DFT results

With r²SCAN, we obtain for Zr2OsPdSb2 (I-42d) an electron eff. mass (ab plane) of 0.78 m0 and a c-axis electron effective mass of 1.2 m0. Calculations on the sodium cadmium bromide Na2Cd3Br8 (C2/m, no. 12) (temp. 300 K) with r²SCAN+rVV10 yield a percentage ratio of third-order to harmonic forces under classical thermal sampling of 29, a percentage contribution of four-phonon processes to the scattering of heat-carrying phonons of 19 and a 100 × κC/(κP + κC) of 30. Calculations on the iron boride FeB2 (Pnma, no. 62) with r²SCAN yield a magnetization M of 0.00 μB/atom. Calculations on Pd(111) on MgTiO3(0001) (ilmenite structure) with r²SCAN+rVV10 (remark: this method failed a lab check: a work of adhesion's change between two substrates) yield an ideal work of separation of 1.00 J/m^2, a metal–substrate work of adhesion Wa (not exceeding 2σ_metal) of 0.996 J/m^2 and an equilibrium wetting angle θeq of 118 degrees.